DFT results

Crystal, Symmetry, System, Functional, Remark, Result
EuYbH₂Br₂, No. 99, -, DFT (r2SCAN), -, depth of the other spin channel's band edge below the valence band maximum 0.02 eV; energy separation between the spin-up and spin-down conduction band minima 0.08 eV
BiScO4, P2/c, -, DFT (r2SCAN), -, n(O 2p) per atom summed over filled states 5.0; DOS-weighted average of E − E_VBM over occupied O 2p states -1.87 eV
RbAu₂SbSe₄, No. 23, -, r²SCAN+rVV10, -, EFG V_zz (Rb) 1.77 ×10²¹ V/m²; quadrupole asymmetry parameter for rubidium 0.53; absolute value of the nuclear quadrupole coupling constant of rubidium 5.71 MHz; Rb NQR frequency ν_NQR (highest line) 2.99 MHz; EFG V_zz (Sb) 1.51 ×10²¹ V/m²; quadrupole asymmetry parameter for antimony 0.57
LaTaNbRu₃, No. 139, -, DFT (r2SCAN), -, density ρ 11.04 g/cm^3; mean nearest-neighbor separation 2.734 Å; cell parameter a 4.471 Å; cell parameter along the c axis 21.55 Å; average nearest-neighbor distance around Nb (CN = 8) 2.701 Å; average nearest-neighbor distance around Ta (CN = 8) 2.701 Å
CaBiO₃, No. 146, -, r²SCAN with spin–orbit coupling, "The undoped crystal's own electrons and holes change the coefficient by 10 μV/K or more up to 10¹⁹ per cm³ at 900 K, and the second set's often at heavier doping and lower temperature too. Those values hang on the gap, and on giving electrons and holes the same relaxation time. r2SCAN usually makes a gap too narrow. HSE06 gives these bands a gap of 1.66 eV", "intrinsic charge-carrier density (n_i, 600 K) 7.7e+15 cm⁻³; intrinsic charge-carrier density (n_i, 900 K) 5.1e+17 cm⁻³"
Fm-3m Ni(111) on Pnma GeS(100), -, -, r²SCAN+rVV10 with HSE06 band edges, this method failed a lab check: a barrier's change between two metals on one substrate, Schottky barrier to the conduction band 0.64 eV; Schottky barrier to the valence band 1.05 eV
IrTe₆Br₃, No. 167, Se_Br, hybrid DFT (HSE06), further charges may be stable, trap level E_t − E_v (0/−1) 0.54 eV; trap depth E_c − E_t (0/−1) 1.13 eV
Sc₂SiS, No. 166, temp. 600 K, DFT (r2SCAN), -, 3rd-order/2nd-order force ratio in percent for thermal displacements with classical statistics 22; percentage of the inverse lifetime of heat-carrying phonons due to four-phonon collisions 16; coherence contribution to lattice thermal conductivity in percent 2